Calculated properties

Compound  Space group  Case  Theory  Result  measured
CuBaAs  P-6m2  -  DFT (PBEsol)  elastic constant C44 31.63 GPa; VRH Poisson's ratio 0.241; aggregate compressional wave velocity V_P 4.140 km/s; isotropic aggregate V_S 2.419 km/s; θ_D^el 276.4 K  -
Li3Au  Fm-3m  -  DFT (PBEsol)  elastic constant C44 28.84 GPa; VRH Poisson's ratio 0.367  -
AgTlSe2  I-42d  -  DFT (PBEsol)  elastic constant C44 19.00 GPa; VRH Poisson's ratio 0.381; aggregate compressional wave velocity V_P 3.120 km/s; isotropic aggregate V_S 1.366 km/s; θ_D^el 150.5 K  -
AuAg2Pd  P-6m2  -  DFT (PBEsol)  elastic constant C44 36.18 GPa; unscreened plasma energy averaged over polarisation directions 7.181 eV; Drude ħω_p (ab-plane component) 7.500 eV; c-axis unscreened plasma energy 6.495 eV; direction-averaged resistivity scaling figure of merit (ρ_0λ) 9.626 10⁻¹⁶ Ω m²; ρλ perpendicular to the c-axis 8.493 10⁻¹⁶ Ω m²  -
SrCd2Sb2  P-3m1  -  PET-OMAD-S (machine-learned potential)  elastic constant C44 9.57 GPa; VRH Poisson's ratio 0.326; aggregate compressional wave velocity V_P 3.164 km/s; isotropic aggregate V_S 1.608 km/s; θ_D^el 173.5 K  -
Al4SbAs3  I-42m  -  PET-OMAD-S (machine-learned potential)  elastic constant C44 45.80 GPa; VRH Poisson's ratio 0.264; H_V (empirical estimate) 5.257 GPa; aggregate compressional wave velocity V_P 5.292 km/s; isotropic aggregate V_S 2.997 km/s; θ_D^el 342.4 K  -
hexagonal hafnium diboride  -  2.5 GPa  PET-OMAD-S (machine-learned potential)  elastic constant C44 228.1 GPa; VRH Poisson's ratio 0.149; aggregate compressional wave velocity V_P 6.695 km/s; isotropic aggregate V_S 4.299 km/s; θ_D^el 660.3 K  HfB2 (P6/mmm) at ambient pressure: Poisson's ratio 0.118, Debye temperature 550 K
Ti2RuAl  P4/mmm  on the lattice of Ti2RuCu  SevenNet-l3i5 (machine-learned potential)  elastic constant C44 34.09 GPa; VRH Poisson's ratio 0.415; aggregate compressional wave velocity V_P 5.881 km/s; isotropic aggregate V_S 2.244 km/s; θ_D^el 308.7 K  -